Simulation summary

| crystal | symmetry | theory | result |
|---|---|---|---|
| ScAlCr2O6 | R3 | r2SCAN+U | root-mean-square displacement of oxygen along the c axis at 298 K 0.066 Å; u_rms of O perpendicular to c at 298 K 0.062 Å |
| Cu2CoO3 | Pmmn | r2SCAN+U | square root of the a-axis mean-square displacement of Cu at 298 K 0.065 Å; u_rms(Cu) along b at 298 K 0.080 Å; root-mean-square displacement of copper along the c axis at 298 K 0.096 Å; square root of the a-axis mean-square displacement of Co at 298 K 0.073 Å; u_rms(Co) along b at 298 K 0.081 Å; root-mean-square displacement of cobalt along the c axis at 298 K 0.090 Å |
| GdScS3 | Pnma | DFT (r2SCAN) | square root of the a-axis mean-square displacement of S at 298 K 0.088 Å; u_rms(S) along b at 298 K 0.103 Å; root-mean-square displacement of sulfur along the c axis at 298 K 0.096 Å |
| Ag2GeSeS2 | Cmc21 | DFT (r2SCAN) | square root of the a-axis mean-square displacement of Ag at 298 K 0.217 Å; u_rms(Ag) along b at 298 K 0.225 Å; root-mean-square displacement of silver along the c axis at 298 K 0.219 Å; square root of the a-axis mean-square displacement of Ge at 298 K 0.118 Å; u_rms(Ge) along b at 298 K 0.114 Å; root-mean-square displacement of germanium along the c axis at 298 K 0.114 Å |
| barium yttrium oxide | Pnma | DFT (r2SCAN) | square root of the a-axis mean-square displacement of Ba at 298 K 0.077 Å; u_rms(Ba) along b at 298 K 0.077 Å; root-mean-square displacement of barium along the c axis at 298 K 0.084 Å; square root of the a-axis mean-square displacement of Y at 298 K 0.068 Å; u_rms(Y) along b at 298 K 0.063 Å; root-mean-square displacement of yttrium along the c axis at 298 K 0.066 Å |
| K3CeY2Se6 | C2/m | r2SCAN+rVV10 | square root of the a-axis mean-square displacement of K at 298 K 0.132 Å; u_rms(K) along b at 298 K 0.132 Å; root-mean-square displacement of potassium along the c axis at 298 K 0.118 Å; square root of the a-axis mean-square displacement of Ce at 298 K 0.088 Å; u_rms(Ce) along b at 298 K 0.088 Å; root-mean-square displacement of cerium along the c axis at 298 K 0.102 Å |
| La3NbO7 | Pnma | DFT (r2SCAN) | square root of the a-axis mean-square displacement of La at 298 K 0.072 Å; u_rms(La) along b at 298 K 0.073 Å; root-mean-square displacement of lanthanum along the c axis at 298 K 0.093 Å; square root of the a-axis mean-square displacement of Nb at 298 K 0.060 Å; u_rms(Nb) along b at 298 K 0.062 Å; root-mean-square displacement of niobium along the c axis at 298 K 0.082 Å |
| GaCrMoO6 | P42nm | r2SCAN+U | root-mean-square displacement of oxygen along the c axis at 298 K 0.065 Å; u_rms of O perpendicular to c at 298 K 0.072 Å |
| MnFe4SiB2 | I4/mcm | DFT (r2SCAN) | root-mean-square displacement of boron along the c axis at 298 K 0.072 Å; u_rms of B perpendicular to c at 298 K 0.066 Å |
| CuNiO2 | C2/m | r2SCAN+U | square root of the a-axis mean-square displacement of Cu at 298 K 0.089 Å; u_rms(Cu) along b at 298 K 0.059 Å; root-mean-square displacement of copper along the c axis at 298 K 0.064 Å; square root of the a-axis mean-square displacement of Ni at 298 K 0.069 Å; u_rms(Ni) along b at 298 K 0.061 Å; root-mean-square displacement of nickel along the c axis at 298 K 0.063 Å |
| CuTaO3 | C2/m | DFT (r2SCAN) | square root of the a-axis mean-square displacement of O at 298 K 0.102 Å; u_rms(O) along b at 298 K 0.115 Å; root-mean-square displacement of oxygen along the c axis at 298 K 0.097 Å |
| K6Na3AlSb4 | P63/mmc | r2SCAN+rVV10 | root-mean-square displacement of antimony along the c axis at 298 K 0.142 Å; u_rms of Sb perpendicular to c at 298 K 0.124 Å |
| α-nickel molybdate | - | r2SCAN+U | square root of the a-axis mean-square displacement of Ni at 298 K 0.069 Å; u_rms(Ni) along b at 298 K 0.071 Å; root-mean-square displacement of nickel along the c axis at 298 K 0.066 Å; square root of the a-axis mean-square displacement of Mo at 298 K 0.063 Å; u_rms(Mo) along b at 298 K 0.064 Å; root-mean-square displacement of molybdenum along the c axis at 298 K 0.059 Å |
| V2SiO4 | Pnma | r2SCAN+U | square root of the a-axis mean-square displacement of O at 298 K 0.075 Å; u_rms(O) along b at 298 K 0.074 Å; root-mean-square displacement of oxygen along the c axis at 298 K 0.069 Å |
| dicalcium cuprate | Immm | DFT (r2SCAN) | square root of the a-axis mean-square displacement of Ca at 298 K 0.075 Å; u_rms(Ca) along b at 298 K 0.080 Å; root-mean-square displacement of calcium along the c axis at 298 K 0.068 Å; square root of the a-axis mean-square displacement of Cu at 298 K 0.083 Å; u_rms(Cu) along b at 298 K 0.055 Å; root-mean-square displacement of copper along the c axis at 298 K 0.061 Å |
| Ba2Ir3O8 | C2/m | DFT (r2SCAN) | square root of the a-axis mean-square displacement of O at 298 K 0.103 Å; u_rms(O) along b at 298 K 0.086 Å; root-mean-square displacement of oxygen along the c axis at 298 K 0.088 Å |
| BaY2PtO5 | P4/mbm | DFT (r2SCAN) | root-mean-square displacement of barium along the c axis at 298 K 0.094 Å; u_rms of Ba perpendicular to c at 298 K 0.079 Å; root-mean-square displacement of yttrium along the c axis at 298 K 0.068 Å; u_rms of Y perpendicular to c at 298 K 0.066 Å; root-mean-square displacement of platinum along the c axis at 298 K 0.050 Å; u_rms of Pt perpendicular to c at 298 K 0.060 Å |
| HfAu2 | I4/mmm | DFT (r2SCAN) | root-mean-square displacement of hafnium along the c axis at 298 K 0.064 Å; u_rms of Hf perpendicular to c at 298 K 0.093 Å; root-mean-square displacement of gold along the c axis at 298 K 0.070 Å; u_rms of Au perpendicular to c at 298 K 0.103 Å |
| ilmenite-type ZnMnO3 | - | r2SCAN+U | root-mean-square displacement of zinc along the c axis at 298 K 0.083 Å; u_rms of Zn perpendicular to c at 298 K 0.074 Å; root-mean-square displacement of manganese along the c axis at 298 K 0.061 Å; u_rms of Mn perpendicular to c at 298 K 0.055 Å; root-mean-square displacement of oxygen along the c axis at 298 K 0.076 Å; u_rms of O perpendicular to c at 298 K 0.070 Å |
| CrMo2Se2S4 | R3m | r2SCAN+rVV10 | root-mean-square displacement of sulfur along the c axis at 298 K 0.083 Å; u_rms of S perpendicular to c at 298 K 0.074 Å |
| CeTi2O6 | C2/c | DFT (r2SCAN) | square root of the a-axis mean-square displacement of Ce at 298 K 0.069 Å; u_rms(Ce) along b at 298 K 0.088 Å; root-mean-square displacement of cerium along the c axis at 298 K 0.069 Å; square root of the a-axis mean-square displacement of Ti at 298 K 0.076 Å; u_rms(Ti) along b at 298 K 0.072 Å; root-mean-square displacement of titanium along the c axis at 298 K 0.068 Å |
| BaMnSe2 | P21/c | r2SCAN+rVV10 | square root of the a-axis mean-square displacement of Se at 298 K 0.125 Å; u_rms(Se) along b at 298 K 0.124 Å; root-mean-square displacement of selenium along the c axis at 298 K 0.121 Å |
| Mn3Ni5 | Cmmm | DFT (r2SCAN) | square root of the a-axis mean-square displacement of Mn at 298 K 0.066 Å; u_rms(Mn) along b at 298 K 0.065 Å; root-mean-square displacement of manganese along the c axis at 298 K 0.067 Å; square root of the a-axis mean-square displacement of Ni at 298 K 0.066 Å; u_rms(Ni) along b at 298 K 0.067 Å; root-mean-square displacement of nickel along the c axis at 298 K 0.067 Å |
| La5Ni6In11 | Cmmm | DFT (r2SCAN) | square root of the a-axis mean-square displacement of La at 298 K 0.087 Å; u_rms(La) along b at 298 K 0.093 Å; root-mean-square displacement of lanthanum along the c axis at 298 K 0.094 Å; square root of the a-axis mean-square displacement of Ni at 298 K 0.104 Å; u_rms(Ni) along b at 298 K 0.099 Å; root-mean-square displacement of nickel along the c axis at 298 K 0.099 Å |